DFT results

[GFN1-xTB (tight binding)] Ga₂AlP₃ [P3m1]: unit cell volume (Z = 1) = 132.7 Å³
[DFT (r2SCAN)] Li₅ScPd₆ [Cmmm]: unit cell volume = 331.9 Å³, number of formula units Z = 2
[r2SCAN+rVV10] olivine-type sodium tetrachlorozincate: unit cell volume (28 atoms) = 679.6 Å³, volume per atom = 24.27 Å³
[r2SCAN+rVV10] Ga₄TiO₈ [C2/m]: unit cell volume = 287.7 Å³, number of formula units Z = 2